According to GGA-PBEsol, Cu3Au-type Ni3Pt has a magnetic moment of 2.50 μB/formula unit. At the r²SCAN level, double perovskite LaMgNaO6W [C2/m, No. 12] shows a magnetic moment of 0.00 μB/formula unit. According to r²SCAN, CCsF2O3Sb [P1, No. 1] has a magnetic moment of 0.00 μB/formula unit. According to r²SCAN, MoSi2-type Al2Fe has a magnetic moment of 0.00 μB/formula unit.